First-principles data

- NaGaSnS4 (I-4): DFT-r2SCAN cell volume (14 atoms) 364.7 Å³, volume per atom 26.05 Å³
- GaSb: DFT-PBEsol conventional cell volume (Z = 4) 228.3 Å³, volume per atom 28.54 Å³
- UBC (Cmcm, No. 63): PET-OMat-S (machine-learned potential) volume of the unit cell 142.1 Å³, number of atoms in the cell 12, volume per atom 11.84 Å³
- SnPtMg2 (P4/mmm, No. 123): DFT-PBEsol cell volume V (4 atoms) 76.32 Å³
- HgBe3S2Te2 (Cm): PET-OMat-S (machine-learned potential) volume of the unit cell 725.6 Å³, number of atoms in the cell 32, volume per atom 22.67 Å³
- FrAg3S2 (P-3m1): DFT-r2SCAN volume of the conventional unit cell 193.8 Å³, number of atoms in the cell 6
- MoNaFr2I6 (Fm-3m, No. 225): r2SCAN+U+rVV10 conventional cell volume 1661 Å³, number of atoms in the cell 40, volume per atom 41.52 Å³
- orthorhombic PtSi (Pnma): r2SCAN+SOC unit cell volume 120.3 Å³, number of formula units Z 4
- La4Co3PdGe4N4 (I-42m): DFT-r2SCAN unit cell volume 519.7 Å³, number of formula units Z 2
- ZnCd2MgS4 (P-42m, No. 111): DFT-r2SCAN volume of the conventional unit cell 185.1 Å³, number of formula units Z 1
- GdAlO3 (Pm-3m): rigid-ion Morse (force field) cell volume (5 atoms) 53.97 Å³
- Zr3O (R32, No. 155): DFT-r2SCAN unit-cell volume (hexagonal axes, Z = 12) 863.0 Å³
- Zn2AgHf (Immm, No. 71): PET-OMat-S (machine-learned potential) conventional cell volume 134.6 Å³, number of atoms in the cell 8
- TaSe2 (C2/m, No. 12): r2SCAN+rVV10 unit cell volume 265.8 Å³, number of formula units Z 4
- Sc5Ca3N7 (R3m, No. 160): DFT-r2SCAN volume of the unit cell (hexagonal axes, Z = 3) 608.4 Å³
- HgBa2 (I4/mmm, No. 139): DFT-PBEsol volume of the conventional unit cell (Z = 2) 254.8 Å³, volume per atom 42.46 Å³
- Cs3BP2 (Immm, No. 71): r2SCAN+rVV10 volume of the conventional unit cell 438.7 Å³, number of formula units Z 2, volume per atom 36.56 Å³
- PdSrP2O6 (R3, No. 146): MACE-MPA-0 (machine-learned potential) (remark: doubtful: it relaxed to a cell whose proportions differ from the given one's by over 8%) conventional cell volume (hexagonal axes, 30 atoms) 589.9 Å³
- Pb3Ge (C2/m, No. 12): DFT (LDA) unit cell volume (Z = 4) 418.9 Å³, volume per atom 26.18 Å³
- ScTiN2 (P4/mmm): DFT-PBEsol unit cell volume 40.61 Å³, number of formula units Z 1, volume per atom 10.15 Å³
- Mo2NbZr (Fm-3m, No. 225): DFT-PBE volume of the conventional unit cell 283.6 Å³, number of atoms in the cell 16
- Co4HgCu3S8 (R-3m, No. 166): PET-OMat-S (machine-learned potential) unit cell volume (hexagonal axes, Z = 3) 805.3 Å³, volume per atom 16.78 Å³
- Pt6CuAl5 (Immm): DFT-r2SCAN conventional cell volume (24 atoms) 340.1 Å³, volume per atom 14.17 Å³
- CrMoO3 (R3c): r2SCAN+U volume of the conventional unit cell (hexagonal axes) 325.5 Å³, number of atoms in the cell 30